Calculated properties

Formula & Space group & Method & DOS at E_F with SOC [per eV per atom] \\
\hline
Ba3In2O5Te & P4/mmm & r²SCAN & 0.007 \\
SrIrIn & C2/m & r²SCAN & 0.70 \\
Hf8Ti2FeSb5 & I422 & r²SCAN & 0.67 \\
MgCo4Sn6 & I-42m & r²SCAN & 0.42 \\
K3Cu2PuCl9 & C2/m & r2SCAN+rVV10 & 0.31 \\
ThFePN & P4/nmm & r²SCAN & 0.04 \\
Mg3Pd12Bi & P4/mmm & r²SCAN & 0.73 \\
CaAu2GaAl & P4/nmm & r²SCAN & 0.40 \\
Ga14AlSn & P4/mmm & r²SCAN & 0.40 \\
MoFe3Pt12 & P4/mmm & r²SCAN & 0.65 \\
HTeSe2 & C2/m & r2SCAN+rVV10 & 0.20 \\
Y2HfAg & P4/mmm & r²SCAN & 0.91 \\